Computed values

Q: What does r²SCAN+U give for GaCrCl2F (P4/mmm)?
A: The mean spins with what they induce (Cr) is 4 μB.

Task: estimate the r²SCAN + spin-orbit coupling result for holes in BiInS3 (P21/m) (remark: The undoped crystal's own electrons and holes change the coefficient by 10 μV/K or more up to 10¹⁸ per cm³ at 900 K, and the second set's often at heavier doping and lower temperature too. Those values hang on the gap, and on giving electrons and holes the same relaxation time. r2SCAN usually makes a gap too narrow. HSE06 gives these bands a gap of 1.39 eV).
Answer: Seebeck coefficient at 300 K (doping 1e+18 per cm³) 661 μV/K, Seebeck coefficient at 300 K (doping 1e+19 per cm³) 463 μV/K, Seebeck coefficient at 300 K (doping 1e+20 per cm³) 266 μV/K and Seebeck coefficient at 300 K (doping 1e+21 per cm³) 86 μV/K

Q: What does r²SCAN + spin-orbit coupling give for cubic BaZr<sub>3</sub>O<sub>4</sub>F<sub>6</sub> (#225)?
A: The valence spin splitting is 0.00 meV, the valence spin splitting coefficient α is 0.00 eV Å, the conduction spin splitting is 0.00 meV and the conduction spin splitting coefficient α is 0.00 eV Å.

Task: estimate the r2SCAN result for Pd5Au7 (C2/m).
Answer: plasma frequency 5.68 eV, rms Fermi velocity 7.30 ×10⁵ m/s, resistivity times mean free path 12.2 ×10⁻¹⁶ Ω m², lowest plasma frequency 5.14 eV, highest plasma frequency 6.07 eV and resistivity times mean free path along best axis 10.8 ×10⁻¹⁶ Ω m²

Q: What does r²SCAN+U give for trigonal CrSnTaO<sub>6</sub> (#163)?
A: The volume is 11.2 Å³ per atom.

Q: What does r2SCAN give for hexagonal AcHSe (#194)?
A: The electron density of states mass is 0.37 m_e, the effective density of conduction states at 300 K is 5.5e+18 per cm³, the distance to the next conduction band is 0.70 eV, the hole mass is 1.5 m_e, the hole density of states mass is 3.5 m_e and the effective density of valence states at 300 K is 1.7e+20 per cm³.

Task: estimate the r2SCAN result for tetragonal Ba<sub>2</sub>In<sub>3</sub>Ga<sub>4</sub>Sn (#115).
Answer: mean Bader charge (Ba) 1.26 e, mean Bader charge (In) -0.21 e, mean Bader charge (Ga) -0.39 e and mean Bader charge (Sn) -0.33 e

Task: estimate the r²SCAN + spin-orbit coupling result for conduction electrons in monoclinic LaBiO<sub>4</sub> (#15).
Answer: highest power factor over relaxation time (300 K) 2.7 ×10¹⁰ W/(m K² s), highest power factor over relaxation time (600 K) 7.1 ×10¹⁰ W/(m K² s) and highest power factor over relaxation time (900 K) 12 ×10¹⁰ W/(m K² s)

Q: What does r²SCAN with HSE06 band edges give for a phosphorus-on-sulfur substitution in trigonal Hf<sub>2</sub>N<sub>2</sub>S (#164) (in the growth that favours it most)?
A: The formation energy with Fermi level in mid gap is 0.41 eV.

Task: estimate the HSE06 result for hexagonal La<sub>3</sub>RhSn<sub>3</sub>Ge<sub>2</sub> (#189).
Answer: computed band gap 0.00 eV

Task: estimate the r²SCAN+U result for hexagonal InW<sub>3</sub>O<sub>9</sub> (#183).
Answer: net spin moment (with spin-orbit coupling) 0.29 μB per formula unit

Q: What does r2SCAN give for monoclinic Y<sub>3</sub>Co<sub>4</sub>Ga<sub>2</sub> (#12)?
A: The field gradient Vzz (Ga) is 9.56 ×10²¹ V/m², the field gradient's asymmetry (Ga) is 0.21, the quadrupole coupling size (Ga) is 39.5 MHz and the highest NQR line (Ga) is 19.9 MHz.

Q: What does r²SCAN+rVV10 give for triclinic C<sub>22</sub>H<sub>30</sub>NiS<sub>4</sub> (#2)?
A: The nearest neighbours (C–H) is 1.08 Å, the nearest neighbours (C–C) is 1.39 Å, the nearest neighbours (C–S) is 1.82 Å and the nearest neighbours (Ni–S) is 2.15 Å.

Task: estimate the r2SCAN result for orthorhombic La<sub>2</sub>RhIrGe<sub>4</sub> (#38).
Answer: nearest neighbours (Ir–Ge) 2.41 Å, nearest neighbours (Rh–Ge) 2.41 Å and nearest neighbours (La–Ge) 3.27 Å

Task: estimate the HSE06 result for tetragonal SnGeSe<sub>4</sub> (#112).
Answer: computed band gap 1.23 eV

Task: estimate the PBEsol result for monoclinic scandium disilicate (#14).
Answer: formation energy -3.27 eV per atom

Q: What does r2SCAN give for K3BaNb4O12 (Im-3m)?
A: The volume is 13.0 Å³ per atom.

In experiments on Sr(NO3)2 (cubic, Pa-3), the density is 2.99 g/cm³ (single crystal, 298 K).
Q: What does r2SCAN give for orthorhombic strontium nitrate (#43)?
A: The density is 2.91 g/cm³.

Task: estimate the r²SCAN+rVV10 result for HfO(CO3) (P-6m2).
Answer: magnetic moment 0.00 μB per atom

Task: estimate the r2SCAN result for tetragonal BaSr<sub>2</sub>Ca<sub>2</sub>F<sub>10</sub> (#139).
Answer: formation energy -4.20 eV per atom

Task: estimate the r2SCAN result for monoclinic La<sub>2</sub>Rh<sub>6</sub>Sb (#12) (remark: metallic, and in good metals electrons carry most of the heat).
Answer: bulk over shear modulus 3.07, longitudinal sound speed 4.56 km/s, transverse sound speed 2.17 km/s, mean sound speed 2.45 km/s, Debye temperature 273 K and minimum lattice thermal conductivity 0.70 W/(m K)

As measured, CdSnAs2 (I-42d) has a formation enthalpy of -60.7 kJ/mol.
Task: estimate the PET-OMat-S (machine-learned potential) result for chalcopyrite CdSnAs2 (I-42d).
Answer: formation energy -0.12 eV per atom

Q: What does r2SCAN give for La2CuZn3 (Pmm2)?
A: The volume is 22.1 Å³ per atom.

Task: estimate the HSE06 result for Cu6TaVTe8 (P-4m2) (+2% biaxial strain in the (110) plane).
Answer: computed band gap 1.46 eV

Task: estimate the HSEsol result for CrB-type YGe (-1.6% biaxial strain in the (001) plane).
Answer: density of states within about 0.2 eV of the Fermi level 0.403 states/eV per atom, mean Fermi velocity 5.660 10⁵ m/s, energy relative to the unstrained cell 7.377 meV/atom and mean in-plane stress, positive in tension -3.496 GPa

Q: What does an optimally tuned hybrid (PBE-based, with a spin-orbit correction) give for orthorhombic MgZnO<sub>2</sub> (#26)?
A: The computed excess of the least direct gap over the band gap, by the optimally tuned hybrid is 0.00 eV.

Q: What does r²SCAN+rVV10 give for orthorhombic GaSnSe<sub>3</sub> (#36)?
A: The unscreened plasma energy of free electrons is 1.99 eV, the least unscreened plasma energy over polarisations is 0.90 eV, the lowest plasmon is 0.73 eV, the interband onset is 1.68 eV, the width of clear window above plasmon is 0.95 eV and the sunlight absorbed by an opaque piece is 70 %.

Task: estimate the HSE06+D3 result for trigonal HfP<sub>2</sub>O<sub>6</sub>ClF (#156).
Answer: density 3.582 g/cm³, mean distance to the nearest neighbour 1.600 Å, lattice constant a 5.407 Å, mean distance from F to its nearest neighbour 1.539 Å and mean distance from Cl to its nearest neighbour 1.977 Å

Task: estimate the r²SCAN with hybrid band edges result for amorphous Si0.9Hf0.1O1.45N0.36 on 4H-SiC (remark: a learned potential made the glass).
Answer: hole barrier 1.568 eV

Q: What does HSE12s give for monoclinic B<sub>4</sub>N<sub>2</sub>AsP (#6) (at 4.5 GPa)?
A: The lowest optical phonon at the zone centre (negative if imaginary) is 171.7 cm⁻¹.

Task: estimate the r²SCAN+rVV10 result for orthorhombic BaHoAgSe<sub>2</sub>S (#63).
Answer: electron density of states mass 0.63 m_e, effective density of conduction states at 300 K 1.3e+19 per cm³, distance to the next conduction band 0.38 eV, hole mass 0.65 m_e, hole density of states mass 0.69 m_e and effective density of valence states at 300 K 1.4e+19 per cm³

Q: What does r2SCAN give for monoclinic MgPb<sub>2</sub>SnSe<sub>2</sub>S<sub>2</sub> (#10)?
A: The highest zone-centre vibration of the computed cell is 224.4 cm⁻¹.